First-principles data

Sr3GdRhO6 [R-3c] by DFT-r2SCAN => formation energy -2.8 eV/atom